With r²SCAN+rVV10, we obtain for BiSr4Te2Br (I4/mmm, No. 139) an ab-plane hole mass of 0.46 m₀ and a hole effective mass along [001] of 0.77 m₀.

Calculations on Hf2Cu2Ga (P4/mbm) with r2SCAN yield a volume of 16 A^3/atom.

With r2SCAN, we obtain for RuSnSbO6 (P42nm, No. 102) an energy above the convex hull of 19 meV/atom, a cohesive energy per atom of 4.75 eV per atom, a D_calc of 6.99 g/cm3 and a heat of formation with spin-orbit effects included of -1.500 eV per atom.

Calculations on C11H12F2O4 (C2, No. 5) with r²SCAN+rVV10 yield an elastic stiffness constant C46 of 0.8 GPa.

Calculations on CdK4Br6 (R-3c, No. 167) with r²SCAN+rVV10 yield a shear modulus of elasticity of 10.1 GPa, a Young modulus of 25.6 GPa, a lateral contraction ratio ν of 0.27, a D_calc of 3.50 g/cm3, a bulk modulus (K) of 18.3 GPa and a universal anisotropy of 0.11.

With r2SCAN, we obtain for SrZrWO6 (P-31c) an EFG tensor eigenvalue Vzz for Sr of -1.23 ×10²¹ V/m², a (Vxx − Vyy)/Vzz at the Sr site of 0.00, an absolute value of the nuclear quadrupole coupling constant of strontium of 9.09 MHz, a max. NQR freq. (Sr) of 1.52 MHz, an EFG tensor eigenvalue Vzz for Zr of 4.03 ×10²¹ V/m² and a (Vxx − Vyy)/Vzz at the Zr site of 0.00.

Calculations on Pd20Er3P6 (Fm-3m, No. 225) with r2SCAN yield a bare plasma frequency ωpl of 2.82 eV, a vF,rms of 3.36 ×10⁵ m/s and a product of electrical resistivity ρ and carrier mean free path λ of 22.0 ×10⁻¹⁶ Ω m².

Calculations on amorphous Sb23Ge7Se46Te24 with r²SCAN with HSE06's shift (remark: a learned potential made the glass) yield a refractive index (1550 nm) of 3.649.

Calculations on holes in TiIrZnAl (F-43m) with HSE06 with spin–orbit coupling yield a maximum PF/τ at 300 K of 23 ×10¹⁰ W/(m K² s), a maximum PF/τ at 600 K of 81 ×10¹⁰ W/(m K² s) and a maximum PF/τ at 900 K of 140 ×10¹⁰ W/(m K² s).

With r²SCAN+rVV10 with HSE06 band edges, we obtain for the MoSi2(110)/monolayer PdSe2 junction (remark: the sheet didn't stay whole; this method failed a lab check: a barrier's change between two contacts, against spectra) an Ec − EF at the interface of 0.784 eV and an EF − Ev at the interface of 1.461 eV.

With r2SCAN, we obtain for Al2Ni3Sc (P6/mmm, No. 191) an average Bader charge of Sc of 1.61 e, an average Bader charge of Ni of -1.63 e and an average Bader charge of Al of 1.63 e.

Calculations on Ni at the Bi position (NiBi) in Bi2O6S (C2/c, No. 15) (under the most favorable growth conditions for the defect) with r²SCAN with HSE06 band edges (remark: further charges may be stable) yield an energy of formation for net charge 0 with the electron chemical potential at the VBM of 1.97 eV, an energy of formation for net charge -1 with the electron chemical potential at the VBM of 3.18 eV and an energy of formation for net charge -2 with the electron chemical potential at the VBM of 6.50 eV.

With r2SCAN, we obtain for Sn2Ru2Fe2NbTi (P-4m2, No. 115) a shear modulus of elasticity of 69 GPa and a Young modulus of 183 GPa.

With r2SCAN, we obtain for ZnTi6Sb2 (P-62m, No. 189) an elastic stiffness constant C11 of 220 GPa, an elastic stiffness constant C12 of 89.9 GPa, an elastic stiffness constant C13 of 84.3 GPa, an elastic stiffness constant C33 of 157 GPa and an elastic stiffness constant C44 of 74.1 GPa.

Calculations on hexagonal delafossite CuScO2 with LDA+U yield a theoretical band gap of 2.9 eV. When CuScO2 (phase not stated) is measured, the optical gap is 3.3 eV.

With r2SCAN, we obtain for BiGaSc4N (Cmcm, No. 63) a heat of formation of -1.1 eV per atom.